Within DFT-r2SCAN, Hf5Ru4Zn in P4/mmm is found to have an imaginary part of the dielectric constant due to interband transitions at 3 eV of 16 and an imaginary part of the dielectric constant due to interband transitions at 5 eV of 14.
Within RPBE, the YPd₅Cd₂ (001) surface in I4/mmm is found to have a hydrogen adsorption energy calculated with the RPBE functional of -0.27 eV.
Within DFT-r2SCAN, La₂ScRh₃Sb₄ in P-4m2 is found to have a theoretical band gap including spin-orbit coupling of 0.00 eV.
Sc2Pt4AlSi in Amm2 was studied in DFT-r2SCAN, where its 3d orbital population per Sc atom (occupied states) equals 1.8, its normalized first moment of the occupied Sc 3d projected density of states about EF equals -2.49 eV, its 5d orbital population per Pt atom (occupied states) equals 9.0, its normalized first moment of the occupied Pt 5d projected density of states about EF equals -3.76 eV, its 3p orbital population per Al atom (occupied states) equals 2.3 and its normalized first moment of the occupied Al 3p projected density of states about EF equals -3.91 eV.
Within DFT-r2SCAN, YCoRu in Imma is found to have an elastic constant C44 of 63.3 GPa, an elastic constant C55 of 43.1 GPa and an elastic constant C66 of 27.5 GPa.
Bi₆MnTe₁₀ in R-3m was studied in r2SCAN+rVV10, where its TC equals 4.5 K, its T_ord (mean field) equals 9.3 K, its TCW equals 9.3 K and its bandwidth of spin-wave excitations equals 1.4 meV.
Within DFT-r2SCAN, Ti₃V₃Ir₂ in Pmm2 is found to have an elastic constant C44 of 85.0 GPa, an elastic constant C55 of 73.6 GPa and an elastic constant C66 of 79.5 GPa.
Within PET-OMAD, anharmonic (SCPH), static frequency at 300 K, on a structure that the potential relaxed and DFT didn't, Sr₅As₄ in Cmce (temperature: 300) is found to have a static SCPH frequency of the lowest zone-center optical mode at 300 K using an MLIP of 44 cm^-1.
Rb₂BaPa₂S₇ in I4/mmm was studied in r2SCAN+rVV10 shifted to the HSE06 gap, where its theoretical onset–gap separation (E_onset − E_gap) equals 0.56 eV, its E_onset (direct absorption, α = 10/μm) equals 2.76 eV, its direct contribution to the absorption coefficient at 589 nm equals 0.00 per μm and its limiting efficiency of a 0.5-micrometre-thick solar cell based on the direct absorption spectrum equals 7.9 %.
Within DFT-r2SCAN, ScGeNbO6 in P42nm is found to have a largest electro-optic tensor element rij of 6.18 pm/V, a maximum n³r of 74.4 pm/V and a maximum electro-optic figure of merit n³r/ε (ε along the field) of 3.17 pm/V.
Within DFT-PBEsol, I substituting for Se (site 1 of 6) in Cs2ZnP2Se6 in P-1 (1 in 24) is found to have an energy of substitution of 0.09 eV.
UIrSi₃ in I4mm was studied in DFT-r2SCAN, where its density of states at the Fermi level equals 0.36 per eV per atom.
Within r2SCAN+rVV10, PdVSe5 in Cmcm is found to have an unscreened intraband plasma energy of 3.69 eV, a smallest principal Drude plasma energy ħω_p of 0.58 eV, a ħω of the lowest plasmon of 6.45 eV, a fraction of incident sunlight absorbed by an opaque specimen of 48 %, a luminous transmittance of a 10 nm thick film of 33 % and a hyperbolic bandwidth of 0.79 eV.
Ca4SeS3 in P2/c was studied in DFT-r2SCAN, where its conduction-band effective mass at 2° from [101] equals 0.42 m0 and its electron effective mass perpendicular to that direction equals 0.43 m0.
Within HSE06 with spin–orbit coupling, holes in MoO3 in Pnma is found to have a maximum PF/τ at 300 K of 30 ×10¹⁰ W/(m K² s), a maximum PF/τ at 600 K of 57 ×10¹⁰ W/(m K² s) and a maximum PF/τ at 900 K of 76 ×10¹⁰ W/(m K² s).
Within MACE-MPA-0 (machine-learned potential), GaAl₃P₃As in R3m (on the lattice of GaAl3P3Sb) is found to have an incompressibility of 71 GPa.
Within DFT-r2SCAN, Rh2IrCu in P4/mmm is found to have a CIE L* of 90, an a* of -1, a color parameter b* of 4 and a chroma C* of 4.
La₃Pd₂Zn₂Ge₄ in Immm was studied in DFT-r2SCAN, where its average atomic basin volume of lanthanum from Bader analysis equals 22.3 Å3, its average atomic basin volume of palladium from Bader analysis equals 23.5 Å3, its average atomic basin volume of zinc from Bader analysis equals 16.0 Å3 and its average atomic basin volume of germanium from Bader analysis equals 22.5 Å3.
CdHgS2 in I-42d (+1.5% biaxial strain in the (100) plane, other dimensions held) was studied in DFT-PBEsol, where its lowest zone-center optical phonon frequency (negative if imaginary) equals 33.67 cm^-1.
Electrons in ZnV2O2F8 in P-1 was studied in HSE06 with spin–orbit coupling (remark: The electrons are so heavy that they may hop rather than move in bands, which the calculation assumes), where its absolute Seebeck coefficient S(T = 900 K) at doping level N = 1e+18 cm⁻³ equals -864 μV K⁻¹, its absolute Seebeck coefficient S(T = 900 K) at doping level N = 1e+19 cm⁻³ equals -666 μV K⁻¹, its absolute Seebeck coefficient S(T = 900 K) at doping level N = 1e+20 cm⁻³ equals -467 μV K⁻¹ and its absolute Seebeck coefficient S(T = 900 K) at doping level N = 1e+21 cm⁻³ equals -266 μV K⁻¹.
Within PET-OMat-S (machine-learned potential), Lu2NiO4 in Fmmm is found to have a maximum zone-centre vibrational frequency of the computational cell of 828.1 cm^-1.
the BTO (10-10) surface in P6₃/mmc (top layer half a layer of Ba₂O₂, then 2 O) was studied in DFT-r2SCAN, where its outward relaxation of surface O atoms relative to the slab center equals -0.08 Å and its outward relaxation of surface Ba atoms relative to the slab center equals -0.17 Å.
3R-tungsten disulphide was studied in r2SCAN with spin–orbit coupling (remark: The undoped crystal's own electrons and holes change the coefficient by 10 μV/K or more up to 10¹⁸ per cm³ at 900 K, and the second set's often at heavier doping and lower temperature too. Those values hang on the gap, and on giving electrons and holes the same relaxation time. r2SCAN usually makes a gap too narrow. HSE06 gives these bands a gap of 1.45 eV), where its undoped electrical conductivity over relaxation time along the a axis at 600 K equals 0.00024 ×10¹⁸ per Ω m s, its undoped electrical conductivity over relaxation time along the a axis at 900 K equals 0.014 ×10¹⁸ per Ω m s, its conductivity-to-relaxation-time ratio (undoped, c direction, 600 K) equals 0.00021 ×10¹⁸ per Ω m s and its conductivity-to-relaxation-time ratio (undoped, c direction, 900 K) equals 0.011 ×10¹⁸ per Ω m s.
Within DFT-HSE06, NaBC in P6₃/mmc (-1.5% biaxial strain in the (0001) plane) is found to have a theoretical minimum vertical band gap of 1.742 eV.
SbAsTe₃ in C2/m (at 300 K) was studied in r2SCAN+rVV10, where its κ_lat equals 1.2 W m⁻¹ K⁻¹, its lattice thermal conductivity without isotope scattering equals 1.2 W m⁻¹ K⁻¹, its lattice thermal conductivity of a polycrystal with 100 nm grains equals 0.94 W m⁻¹ K⁻¹, its phonon thermal diffusivity Dph equals 0.91 mm²/s, its isochoric heat capacity Cv equals 1.29 MJ/(m³ K) and its anharmonic phonon line width in % of frequency (heat-capacity-weighted average) equals 3.6.
Sc₂NiSn in P2₁/m was studied in DFT-r2SCAN, where its imaginary part of the dielectric constant due to interband transitions at 0.5 eV equals 33, its imaginary part of the dielectric constant due to interband transitions at 0.75 eV equals 36, its imaginary part of the dielectric constant due to interband transitions at 1 eV equals 47, its imaginary part of the dielectric constant due to interband transitions at 1.25 eV equals 30, its imaginary part of the dielectric constant due to interband transitions at 1.5 eV equals 23 and its imaginary part of the dielectric constant due to interband transitions at 2 eV equals 16.
La₅S₇ in C2/m was studied in DFT-r2SCAN, where its formation energy equals -2.48 eV atom⁻¹.
Within vdW-DF2, Sr₄GeSe₅ in I4 is found to have a mh* (harmonic average over directions) of 1.006 m0.
La2YRu in Pnma was studied in DFT-r2SCAN, where its ε1 at 633 nm equals -1.2 and its imaginary part of the dielectric function at 633 nm equals 23.
ordered Mg₀.₂Hg₀.₈Se in I-4m2 was studied in DFT-HSE06, where its theoretical electronic band gap equals 0.41 eV.
The 193Ir Mössbauer spectrum of Pr3IrO7 in Cmcm was studied in DFT-r2SCAN, where its isomeric shift of iridium referred to Ir metal equals -0.16 mm/s.
Within HSE06 with spin–orbit coupling, electrons in Ba₂Ca₂Sb₂S in I4/mmm is found to have an absolute Seebeck coefficient S(T = 600 K) at doping level N = 1e+18 cm⁻³ of -445 μV K⁻¹, an absolute Seebeck coefficient S(T = 600 K) at doping level N = 1e+19 cm⁻³ of -253 μV K⁻¹ and an absolute Seebeck coefficient S(T = 600 K) at doping level N = 1e+20 cm⁻³ of -100 μV K⁻¹.